When Al2GaO6V [R3, No. 146] is calculated with r²SCAN+U, the unit cell volume (hexagonal axes, 30 atoms) is 275.7 Å³ and the volume per atom is 9.190 Å³.
When CeFrS2 [R-3m, No. 166] is calculated with r²SCAN+rVV10, the unit-cell volume (hexagonal axes) is 387.6 Å³, the number of formula units Z is 3 and the volume per atom is 32.30 Å³.
When HoMnO3 [P63cm] is calculated with optB88-vdW, the cell volume is 369.3 Å³ and the number of formula units Z is 6.
We ran BEEF-vdW on Rb2NaMnH6 [P-3m1] and found that its cell volume V (Z = 1) is 181.3 Å³.
We ran r²SCAN+rVV10 on AsP [C2/m, No. 12] and found that its unit-cell volume (8 atoms) is 172.6 Å³.
When Ce(CO3)(OH)2 [P2_1, No. 4] is calculated with r²SCAN+rVV10, the unit cell volume is 168.8 Å³ and the number of atoms in the cell is 18.
When BaCaGe2Rh2 [P4mm, No. 99] is calculated with DFT-PBEsol, the conventional cell volume is 138.8 Å³ and the number of atoms in the cell is 6.
We ran vdW-DF-C09 on CsKMgSe2 [P-4m2, No. 115] and found that its cell volume is 168.7 Å³ and its number of atoms in the cell is 5.
We ran DFT-r2SCAN on LiSc2CoC4 [Immm] and found that its volume of the conventional unit cell (Z = 2) is 168.8 Å³ and its volume per atom is 10.55 Å³.
When Li2RaPbSe4 [I-42m] is calculated with rVV10, the unit-cell volume (Z = 2) is 472.1 Å³.
When C2Ge2Pb5Sn [R3m, No. 160] is calculated with r²SCAN+SOC, the unit cell volume (hexagonal axes, 30 atoms) is 769.3 Å³.
When Co24Fe5 [I-43m, No. 217] is calculated with DFT-r2SCAN, the cell volume (58 atoms) is 639.2 Å³.
We ran PET-OMat-S (machine-learned potential) on Al6N5P [P3m1, No. 156] and found that its unit cell volume (12 atoms) is 142.6 Å³.
When GaN2Ti3 [P6_3/mmc, No. 194] is calculated with DFT-r2SCAN, the volume of the conventional unit cell is 141.0 Å³ and the number of formula units Z is 2.
When Hf2Si (dihafnium silicide) [I4/mcm, No. 140] is calculated with DFT-r2SCAN, the cell volume V (12 atoms) is 222.2 Å³.
We ran PBE0 on Li2GeO3 [C2/m] and found that its cell volume V (Z = 4) is 200.4 Å³ and its volume per atom is 8.350 Å³.
When GaLiNbRh [F-43m, No. 216] is calculated with DFT-r2SCAN, the volume of the unit cell is 226.9 Å³ and the number of atoms in the cell is 16.
When CaPr2 [I4/mmm, No. 139] is calculated with DFT-r2SCAN, the unit-cell volume (Z = 2) is 230.2 Å³.
We ran HISS+SOC on LuRuZn4 [F-43m, No. 216] and found that its unit-cell volume (Z = 4) is 361.6 Å³.
We ran DFT-HSE06 on Ba3Hf2Se7 [I4/mmm, No. 139] and found that its unit cell volume is 713.8 Å³ and its number of formula units Z is 2.
When Gd2IrGa3 [P63/mmc] is calculated with PBE+U, the volume of the conventional unit cell is 232.6 Å³ and the number of formula units Z is 2.
We ran rVV10 on Hf2S6Sn [P-3m1, No. 164] and found that its cell volume is 207.3 Å³, its number of formula units Z is 1 and its volume per atom is 23.04 Å³.
We ran DFT-HSE06 on Ba3O9Y4 [R3, No. 146] and found that its conventional cell volume (hexagonal axes, 48 atoms) is 812.5 Å³.
We ran DFT-HSE06 on As3Ga4P [Pmm2, No. 25] and found that its volume of the unit cell is 177.7 Å³, its number of formula units Z is 1 and its volume per atom is 22.22 Å³.